lanthanum vanadate (space group P2_1/c), n-type conduction
functional: r2SCAN + SOC
remark: The electrons are so heavy that they may hop rather than move in bands, which the calculation assumes
thermopower S with 1e+18 carriers/cm³ at 600 K: -818 μV/K
thermopower S with 1e+19 carriers/cm³ at 600 K: -619 μV/K
thermopower S with 1e+20 carriers/cm³ at 600 K: -421 μV/K
thermopower S with 1e+21 carriers/cm³ at 600 K: -222 μV/K

stannite copper magnesium tin sulfide, holes
functional: r2SCAN + SOC
remark: The undoped crystal's own electrons and holes change the coefficient by 10 μV/K or more up to 10¹⁸ per cm³ at 600 K and up to 10¹⁹ at 900 K, and the second set's often at heavier doping and lower temperature too. Those values, of which some even have their sign reversed, hang on the gap, and on giving electrons and holes the same relaxation time. r2SCAN usually makes a gap too narrow. HSE06 gives these bands a gap of 1.47 eV
thermopower S with 1e+18 carriers/cm³ at 600 K: 626 μV/K
thermopower S with 1e+19 carriers/cm³ at 600 K: 512 μV/K
thermopower S with 1e+20 carriers/cm³ at 600 K: 320 μV/K
thermopower S with 1e+21 carriers/cm³ at 600 K: 151 μV/K

HfSeS (space group P3m1), n-type conduction
functional: HSE06 + SOC
thermopower S with 1e+18 carriers/cm³ at 600 K: -700 μV/K
thermopower S with 1e+19 carriers/cm³ at 600 K: -502 μV/K
thermopower S with 1e+20 carriers/cm³ at 600 K: -307 μV/K
thermopower S with 1e+21 carriers/cm³ at 600 K: -132 μV/K

calcium gallium nitride Ca3GaN3 (space group P6_3/m), holes
functional: r2SCAN + SOC
remark: The undoped crystal's own electrons and holes change the coefficient by 10 μV/K or more up to 10¹⁸ per cm³ at 900 K, and the second set's often at heavier doping and lower temperature too. Those values hang on the gap, and on giving electrons and holes the same relaxation time. r2SCAN usually makes a gap too narrow. HSE06 gives these bands a gap of 1.86 eV
thermopower S with 1e+18 carriers/cm³ at 600 K: 740 μV/K
thermopower S with 1e+19 carriers/cm³ at 600 K: 542 μV/K
thermopower S with 1e+20 carriers/cm³ at 600 K: 343 μV/K
thermopower S with 1e+21 carriers/cm³ at 600 K: 151 μV/K

potassium lithium tantalum oxide KLi6TaO6 (space group R-3m), n-type conduction
functional: HSE06 + SOC
thermopower S with 1e+18 carriers/cm³ at 600 K: -778 μV/K
thermopower S with 1e+19 carriers/cm³ at 600 K: -579 μV/K
thermopower S with 1e+20 carriers/cm³ at 600 K: -381 μV/K
thermopower S with 1e+21 carriers/cm³ at 600 K: -182 μV/K

α-titanium nitride bromide (space group Pmmn), holes
functional: r2SCAN + SOC
remark: The undoped crystal's own electrons and holes change the coefficient by 10 μV/K or more up to 10¹⁸ per cm³ at 900 K, and the second set's often at heavier doping and lower temperature too. Those values hang on the gap, and on giving electrons and holes the same relaxation time. r2SCAN usually makes a gap too narrow. HSE06 gives these bands a gap of 1.61 eV
thermopower S with 1e+18 carriers/cm³ at 600 K: 538 μV/K
thermopower S with 1e+19 carriers/cm³ at 600 K: 341 μV/K
thermopower S with 1e+20 carriers/cm³ at 600 K: 150 μV/K
thermopower S with 1e+21 carriers/cm³ at 600 K: 49 μV/K

Zr2NiAs2 (space group P63/mmc), holes
functional: HSE06 + SOC
thermopower S with 1e+18 carriers/cm³ at 600 K: -25 μV/K
thermopower S with 1e+19 carriers/cm³ at 600 K: -25 μV/K
thermopower S with 1e+20 carriers/cm³ at 600 K: -23 μV/K

AlCuGeSe4 (space group I-4), holes
functional: r2SCAN + SOC
remark: The undoped crystal's own electrons and holes change the coefficient by 10 μV/K or more up to 10¹⁸ per cm³ at 900 K, and the second set's often at heavier doping and lower temperature too. Those values hang on the gap, and on giving electrons and holes the same relaxation time. r2SCAN usually makes a gap too narrow. HSE06 gives these bands a gap of 1.95 eV
thermopower S with 1e+18 carriers/cm³ at 600 K: 743 μV/K
thermopower S with 1e+19 carriers/cm³ at 600 K: 545 μV/K
thermopower S with 1e+20 carriers/cm³ at 600 K: 351 μV/K
thermopower S with 1e+21 carriers/cm³ at 600 K: 175 μV/K